Computed values

Sr2GeO4 (strontium orthogermanate) (Pna2_1, No. 33), substitutional Ni on the Ge site
functional: r²SCAN, against HSE06's band edges
defect donor level below the conduction band edge: 4.21 eV
acceptor ionization energy ΔEA from the valence band edge: 2.19 eV
ionization energy of the deepest defect level, measured from the nearer band edge: 2.19 eV

SrNb8O14 (Pbam), interstitial H
functional: a hydrogen-like model (on r²SCAN's band mass)
remark: a hydrogen-like estimate
defect donor level below the conduction band edge: 0.03 eV
ionization energy of the deepest defect level, measured from the nearer band edge: 0.03 eV

Ag2CdSiSe3S (Cm), interstitial Co
functional: r²SCAN+rVV10, against HSE06's band edges
defect donor level below the conduction band edge: 0.68 eV
ionization energy of the deepest defect level, measured from the nearer band edge: 0.68 eV

V4Sr7Te12O41 (P-1, No. 2), substitutional Co on the Te site
functional: r²SCAN, against HSE06's band edges
defect donor level below the conduction band edge: 2.18 eV
acceptor ionization energy ΔEA from the valence band edge: 1.82 eV
ionization energy of the deepest defect level, measured from the nearer band edge: 1.82 eV

Ag3NSeO3 (R3c, No. 161), substitutional Ni on the Ag site
functional: r²SCAN, against HSE06's band edges
defect donor level below the conduction band edge: 0.39 eV
ionization energy of the deepest defect level, measured from the nearer band edge: 0.39 eV

Al2SbP (I-42d, No. 122), interstitial Ag
functional: r²SCAN, against HSE06's band edges
defect donor level below the conduction band edge: 0.23 eV
ionization energy of the deepest defect level, measured from the nearer band edge: 0.23 eV

Ti2Ga2O7 (P2_1/c, No. 14), substitutional Ni on the Ti site
functional: r²SCAN, against HSE06's band edges
defect donor level below the conduction band edge: 3.58 eV

Ga6ZnGe2S14 (C2, No. 5), interstitial H
functional: r²SCAN, against HSE06's band edges
defect donor level below the conduction band edge: 0.79 eV
ionization energy of the deepest defect level, measured from the nearer band edge: 0.79 eV
formation energy of H_i⁺ at the VBM: -0.55 eV

HgAg2GeTe2Se2 (C2, No. 5), native Ag interstitial
functional: a hydrogen-like model (on r²SCAN+rVV10's band mass)
remark: a hydrogen-like estimate
defect donor level below the conduction band edge: 0.01 eV
ionization energy of the deepest defect level, measured from the nearer band edge: 0.01 eV

Hf3Ca2O8 (C2/m, No. 12), interstitial C
functional: r²SCAN, against HSE06's band edges
defect donor level below the conduction band edge: 2.33 eV
acceptor ionization energy ΔEA from the valence band edge: 3.79 eV
ionization energy of the deepest defect level, measured from the nearer band edge: 2.33 eV

Ag3Cu3P2S8 (P1), Pt on Ag's site
functional: r²SCAN, against HSE06's band edges
defect donor level below the conduction band edge: 1.75 eV
acceptor ionization energy ΔEA from the valence band edge: 1.35 eV
ionization energy of the deepest defect level, measured from the nearer band edge: 0.98 eV

Cd2Si2As3P (C2, No. 5), interstitial C
functional: r²SCAN, against HSE06's band edges
defect donor level below the conduction band edge: 1.04 eV
acceptor ionization energy ΔEA from the valence band edge: 1.21 eV
ionization energy of the deepest defect level, measured from the nearer band edge: 0.68 eV

8H-silicon carbide (P6_3mc, No. 186), substitutional vanadium on the Si site
functional: r²SCAN, against HSE06's band edges
defect donor level below the conduction band edge: 1.13 eV
acceptor ionization energy ΔEA from the valence band edge: 2.29 eV
ionization energy of the deepest defect level, measured from the nearer band edge: 1.13 eV
defect emission peak energy: 1.22 eV
classical capture barrier: 1.25 eV

Sb16Se21S3 (P-1, No. 2), interstitial Ag
functional: r²SCAN+rVV10, against HSE06's band edges
defect donor level below the conduction band edge: 0.43 eV
acceptor ionization energy ΔEA from the valence band edge: 1.05 eV
ionization energy of the deepest defect level, measured from the nearer band edge: 0.43 eV

alpha-PbO2-type stannic oxide (Pbcn, No. 60), interstitial C
functional: a hydrogen-like model (on r²SCAN's band mass)
remark: a hydrogen-like estimate
defect donor level below the conduction band edge: 0.02 eV

ZnO (F-43m), Cu on Zn's site
functional: r²SCAN, against HSE06's band edges
defect donor level below the conduction band edge: 1.46 eV
ionization energy of the deepest defect level, measured from the nearer band edge: 0.94 eV